Calculated properties

DFT (r2SCAN) gives Cr2Pt9Zn in P4/mmm a log moment slope with log volume of 0.75 and a hydrostatic bulk modulus of 236 GPa.